Calculated properties

r2SCAN meta-GGA predicts that Ni2CuAgN (nickel copper silver nitride) (P4/mmm) has an optical dielectric constant (real part, 633 nm) of 5.7 and an imaginary part of the dielectric constant at a wavelength of 633 nm of 14.
r2SCAN meta-GGA predicts that the Mg-Rh-Au compound MgRhAu2 (P4/mmm) has an intraband plasma frequency of 5.38 eV, a square root of the mean-square Fermi velocity of 5.83 ×10⁵ m/s, a figure of merit ρ0λ of 10.6 ×10⁻¹⁶ Ω m², a lowest free-carrier plasma energy of 5.35 eV, a maximum plasma energy ħω_p of 5.44 eV and a ρλ along the most favorable axis of 10.0 ×10⁻¹⁶ Ω m².
GGA-PBEsol predicts that ScInZr2C4 (scandium indium zirconium carbide) (Cmmm) has a ρ(300 K) of 33.3 μΩ cm.
r2SCAN meta-GGA gives Mn4AlSnGe (manganese aluminum tin germanide) (P3m1) a maximum atomic magnetic moment μ_max of 3.62 μ_B, a saturation magnetization of 0.00 T, a magnitude of the spin polarisation P at the Fermi energy of 0.00 % and a magnetic energy difference ΔE = E_other − EFM (lowest-energy other order) of -39 meV per magnetic atom.
r2SCAN+SOC gives BiGaSe3 (bismuth gallium selenide) (Ama2) (remark: The undoped crystal's own electrons and holes change the coefficient by 10 μV/K or more up to 10¹⁸ per cm³ at 900 K, and the second set's often at heavier doping and lower temperature too. Those values hang on the gap, and on giving electrons and holes the same relaxation time. r2SCAN usually makes a gap too narrow. HSE06 gives these bands a gap of 1.48 eV) an intrinsic electrical conductivity divided by the relaxation time at 600 K of 3.8e-05 ×10¹⁸ per Ω m s and an intrinsic electrical conductivity divided by the relaxation time at 900 K of 0.0038 ×10¹⁸ per Ω m s.
PET-OMat-S (machine-learned potential) predicts that Sn2V2CGe3 (Pmm2) (on the lattice of Sn2Si2CGe3) (remark: without LO-TO splitting) has a highest phonon wavenumber at q = 0 (without LO–TO splitting) of 499 cm^-1.
r2SCAN with HSE06 band edges gives Va_O in tetragonal scheelite bismuth vanadate (remark: further charges may be stable) an E_ZPL (hole capture, initial charge +1) of 2.49 eV, a reorganisation energy λ for hole capture by a centre of charge +1 of 0.90 eV, an average phonon energy ⟨ħω⟩ for hole trapping at a defect of charge +1 of 74 meV, a lower bound on the Huang–Rhys factor S for hole capture in charge state +1 of 12.2, a classical barrier for nonradiative hole capture in charge state +1 of 0.70 eV and a luminescence band maximum for radiative capture of a hole by the defect with charge +1 of 1.59 eV.
r2SCAN meta-GGA predicts that Ag2MgSiS4 (101) (I-4) has a surface energy σ of 0.47 J m⁻².
r2SCAN+rVV10 with HSE06 band edges predicts that Sb_Se in lanthanum diselenide (P21/c) (site 4e at 0.5 0.68 0.38, in the growth that favours it most) (remark: further charges may be stable) has a formation energy (EF = Eg/2) of 0.68 eV.
r2SCAN meta-GGA predicts that Aurivillius-phase Bi2W2O9 (Pbcn) (at 600 K) has a third- to second-order force ratio F3/F2 in percent at classical thermal displacements of 19, a 4ph percentage of the scattering rate of heat-carrying modes of 21 and a percent of lattice heat conduction due to interband phonon tunneling of 55.
r2SCAN meta-GGA gives CaMnNiAs2 (calcium manganese nickel arsenide) (I-4m2) a calculated energy gap of 0.00 eV.
r2SCAN meta-GGA gives the La-In-Al compound La3InAl8 (R3m) a volume of 21.9 A^3/atom.
PET-OMAD-S (machine-learned potential) gives ordered WAl0.5In0.5O4 (Cm) a volume of 10.9 A^3/atom.
HSE06 hybrid DFT gives NiAs-type aluminum phosphide a calculated energy gap of 0.00 eV. Measurements on AlP (adamantine, F-43m) find a band gap of 2.41 eV (300 K).
HSE06 hybrid DFT predicts that Cu_i in melt-quenched amorphous HfSiO (atomic ratio Hf:Si:O = 16.7:16.7:66.7) (remark: this method failed its lab check; a learned potential made the glass) has a site-to-site standard deviation of the ε(+2/+1) transition level relative to the valence band maximum of 0.33 eV, a site-to-site standard deviation of the ε(+1/0) transition level relative to the valence band maximum of 0.37 eV, a site-to-site standard deviation of the ε(0/-1) transition level relative to the valence band maximum of 0.22 eV and a site-to-site standard deviation of the ε(+1/-1) transition level relative to the valence band maximum of 0.21 eV.
GGA-PBEsol gives Hf2Nb2CN3 (Pmm2) a bulk modulus K of 297 GPa.
GGA-PBEsol predicts that ScMg3B8 (scandium magnesium boride) (P6/mmm) has a ρ(300 K) of 9.1 μΩ cm.
HSE06 hybrid DFT predicts that the Mg-Ta-Pt compound MgTaPt2 (P4/mmm) has a N(E) within ~0.2 eV of EF of 0.252 states/eV per atom and an average Fermi velocity of 9.357 10⁵ m/s.
r2SCAN with HSE06 band edges gives Pm_Ba in Ba3W2O9 (barium tungsten oxide) (R-3c) a FWHM at 300 K of the luminescence from hole capture by a centre of charge 0 of 0.67 eV.
r2SCAN meta-GGA gives Ti4InBiN2 (titanium indium bismuth nitride) (P-6m2) an avg. Bader vol. (Ti) of 10.3 Å3, an avg. Bader vol. (In) of 26.8 Å3, an avg. Bader vol. (Bi) of 26.8 Å3 and an avg. Bader vol. (N) of 12.5 Å3.
PET-MAD-S 1.6 (machine-learned potential) predicts that Zr2Ti3VO2 (zirconium titanium vanadium oxide) (Imm2) (-3.6% uniaxial strain along [010]) has a volume of 14.2 A^3/atom.
r2SCAN meta-GGA gives the Nb-Co-Cu-Al compound NbCoCuAl (F-43m) a −ε1/ε2 at 633 nm of 0.00, a total solar absorptance of an opaque surface of 43 %, a visible transmittance T_vis at a film thickness of 10 nm of 23 % and a mean imaginary part of the interband dielectric function from 800 to 2500 nm of 42.
PBEsol+SOC gives MgTiTeO6 (P312) (remark: doubtful) a directional harmonic mean hole mass ⟨1/mh*⟩⁻¹ of 2.404 m_e.
HSE06 hybrid DFT gives LuZn8Co15S32 (lutetium zinc cobalt sulfide) (R3m) a calculated energy gap of 1.35 eV.